formula, space group, system, functional, remark, result
InSn5Se6, C2/m, -, r²SCAN+rVV10, -, ε1 at 633 nm 16; absorptive part ε2 of the complex permittivity for 633 nm light 31
S_As substitutional defect at the interface between Pt(001) and GaAs(001), -, at a coverage of 1.56 × 10¹⁴ atoms cm⁻², HSE06, the reference site may not be converged; an idealized interface; the same calculation in r2SCAN failed its lab check on Si and Ge, segregation energy from bulk GaAs -1.27 eV
Fe6AlGe, P4/mmm, (112) surface, RPBE, -, energy of oxygen adsorption with the revised Perdew–Burke–Ernzerhof (RPBE) functional -0.189 eV
melt-quenched amorphous Sn₀.₄₈Ge₀.₂In₀.₁₆Zn₀.₁₆O₁.₇₆, -, -, r²SCAN+rVV10, a learned potential made the glass, ρ 6.168 g cm⁻³; modulus of elasticity in tension 121 GPa; avg. CN of cations 5.47; mean bond length ⟨d⟩ 2.033 Å; per-atom formation energy -1.74 eV atom⁻¹